At the r2SCAN level, Pd3Al (I4/mcm) shows an average partial charge on palladium by Bader partitioning of -0.64 e and an average partial charge on aluminum by Bader partitioning of 1.93 e.

At the r2SCAN level, AlAuCuZn (F-43m) shows an average partial charge on copper by Bader partitioning of -0.31 e, an average partial charge on gold by Bader partitioning of -1.82 e, an average partial charge on zinc by Bader partitioning of 0.41 e and an average partial charge on aluminum by Bader partitioning of 1.72 e.

At the r2SCAN level, CrZn2 (C2/m) shows an average partial charge on chromium by Bader partitioning of 0.45 e and an average partial charge on zinc by Bader partitioning of -0.22 e.

At the r2SCAN level, BaGaMgSn2 (I-4m2) shows an average partial charge on barium by Bader partitioning of 1.25 e, an average partial charge on magnesium by Bader partitioning of 1.47 e, an average partial charge on gallium by Bader partitioning of -0.30 e and an average partial charge on tin by Bader partitioning of -1.21 e.

According to r²SCAN+rVV10, ILuS (Pmmn) has an average partial charge on lutetium by Bader partitioning of 1.97 e, an average partial charge on sulfur by Bader partitioning of -1.34 e and an average partial charge on iodine by Bader partitioning of -0.64 e.

At the r²SCAN+rVV10 level, BaFSbSe2 (P4/nmm) shows an average partial charge on barium by Bader partitioning of 1.58 e, an average partial charge on antimony by Bader partitioning of 1.01 e, an average partial charge on selenium by Bader partitioning of -0.87 e and an average partial charge on fluorine by Bader partitioning of -0.85 e.

At the r2SCAN level, kesterite Ag2GeSe4Zn shows an average partial charge on silver by Bader partitioning of 0.35 e, an average partial charge on zinc by Bader partitioning of 0.82 e, an average partial charge on germanium by Bader partitioning of 1.04 e and an average partial charge on selenium by Bader partitioning of -0.64 e.

At the r2SCAN level, InNb4S8 (F-43m) shows an average partial charge on indium by Bader partitioning of 1.37 e, an average partial charge on niobium by Bader partitioning of 1.66 e and an average partial charge on sulfur by Bader partitioning of -1.00 e.

According to r2SCAN, La2ScPd3Ge4 (P-4m2) has an average partial charge on lanthanum by Bader partitioning of 1.58 e, an average partial charge on scandium by Bader partitioning of 1.54 e, an average partial charge on palladium by Bader partitioning of -0.88 e and an average partial charge on germanium by Bader partitioning of -0.52 e.

According to r2SCAN, CoMoNi2 (I-4m2) has an average partial charge on molybdenum by Bader partitioning of 0.70 e, an average partial charge on cobalt by Bader partitioning of -0.11 e and an average partial charge on nickel by Bader partitioning of -0.29 e.

According to r2SCAN, N2O2RaSi2 (Pbcn) has an average partial charge on radium by Bader partitioning of 1.65 e, an average partial charge on silicon by Bader partitioning of 3.22 e, an average partial charge on oxygen by Bader partitioning of -1.63 e and an average partial charge on nitrogen by Bader partitioning of -2.41 e.

At the r2SCAN level, AlNi5 (C2/m) shows an average partial charge on nickel by Bader partitioning of -0.41 e and an average partial charge on aluminum by Bader partitioning of 2.06 e.

At the r2SCAN level, HgLiNaO2 (P3m1) shows an average partial charge on sodium by Bader partitioning of 0.86 e, an average partial charge on lithium by Bader partitioning of 0.88 e, an average partial charge on mercury by Bader partitioning of 0.76 e and an average partial charge on oxygen by Bader partitioning of -1.25 e.

At the r2SCAN level, FeCoRhGa (F-43m) shows an average partial charge on iron by Bader partitioning of 0.56 e, an average partial charge on cobalt by Bader partitioning of -0.06 e, an average partial charge on rhodium by Bader partitioning of -0.90 e and an average partial charge on gallium by Bader partitioning of 0.39 e.

At the r2SCAN level, InPd2Pt6 (C2/m) shows an average partial charge on palladium by Bader partitioning of -0.05 e, an average partial charge on platinum by Bader partitioning of -0.15 e and an average partial charge on indium by Bader partitioning of 0.98 e.

According to r²SCAN+U, Mg2O6VW (P21/c) has an average partial charge on magnesium by Bader partitioning of 1.77 e, an average partial charge on vanadium by Bader partitioning of 1.95 e, an average partial charge on tungsten by Bader partitioning of 2.86 e and an average partial charge on oxygen by Bader partitioning of -1.39 e.

According to r2SCAN, CsK2ReO4 (I-4) has an average partial charge on cesium by Bader partitioning of 0.83 e, an average partial charge on potassium by Bader partitioning of 0.86 e, an average partial charge on rhenium by Bader partitioning of 2.12 e and an average partial charge on oxygen by Bader partitioning of -1.17 e.

At the r2SCAN level, CoGa4Ti5 (P4/mmm) shows an average partial charge on titanium by Bader partitioning of 1.03 e, an average partial charge on cobalt by Bader partitioning of -1.30 e and an average partial charge on gallium by Bader partitioning of -0.97 e.

At the r²SCAN+rVV10 level, C8H9FN6O (P-1) shows an average partial charge on carbon by Bader partitioning of 0.88 e, an average partial charge on hydrogen by Bader partitioning of 0.32 e, an average partial charge on oxygen by Bader partitioning of -1.29 e, an average partial charge on nitrogen by Bader partitioning of -1.32 e and an average partial charge on fluorine by Bader partitioning of -0.69 e.

According to r²SCAN+U, LaNiNpO6 (P-31c) has an average partial charge on lanthanum by Bader partitioning of 2.29 e, an average partial charge on nickel by Bader partitioning of 1.35 e, an average partial charge on neptunium by Bader partitioning of 2.93 e and an average partial charge on oxygen by Bader partitioning of -1.09 e.

At the r2SCAN level, antipovite (Cu5O10P2) shows an average partial charge on copper by Bader partitioning of 1.22 e, an average partial charge on phosphorus by Bader partitioning of 3.87 e and an average partial charge on oxygen by Bader partitioning of -1.39 e.

According to r2SCAN, Cu6O8Sc (Fm-3m) has an average partial charge on copper by Bader partitioning of 1.12 e, an average partial charge on scandium by Bader partitioning of 2.14 e and an average partial charge on oxygen by Bader partitioning of -1.11 e.

According to r2SCAN, Cm2PoO2 (I4/mmm) has a mean net Bader charge per curium atom of 1.94 e, an average partial charge on polonium by Bader partitioning of -1.19 e and an average partial charge on oxygen by Bader partitioning of -1.34 e.

At the r²SCAN+rVV10 level, CdAlCl4 (P-1) shows an average partial charge on cadmium by Bader partitioning of 0.68 e, an average partial charge on aluminum by Bader partitioning of 2.46 e and an average partial charge on chlorine by Bader partitioning of -0.78 e.